Simulation summary

When Ti2CrO5 in Cmcm is calculated with r²SCAN, the total spin moment per formula unit is 4.0 μB.
When Ga2Ti3 in P4/mbm is calculated with r²SCAN, the net magnetisation per formula unit is 0.00 Bohr magnetons.
We ran r²SCAN on Cu3ScP2 in P-3m1 and found that its net moment is 0.00 μB/formula unit.
When BaSrCaN2 in P3m1 is calculated with r²SCAN, the total spin moment is 0.00 μB/formula unit.
When HgPt in R-3m is calculated with r2SCAN+rVV10, the net magnetic moment is 0.00 μB per formula unit.
When Ca2Fe12P7 in Pm is calculated with r²SCAN, the magnetic moment is 0.17 μB/formula unit.
We ran r²SCAN on NiMn7Si12P in Cc and found that its total spin moment per formula unit is 0.00 μB.
We ran r²SCAN on Co8Fe4Ge3Si in Pm-3m and found that its total magnetic moment is 24.0 μB per formula unit.
When Mn2GeWO6 in P21/c is calculated with r2SCAN+U, the magnetic moment is 8.0 μB/formula unit.
When Mn3GaN in P4/mmm is calculated with optB86b-vdW (remark: not the ground state), the magnetic moment is 0.00 μB/formula unit.
We ran r²SCAN on AlCoMo2Ti4 in R-3m (remark: the magnetic order is undecided) and found that its magnetic moment per formula unit is 0.13 μB.
We ran r2SCANh on Al13Ga2La15Pb2O48 in R3 and found that its magnetic moment is 0.00 μB/formula unit.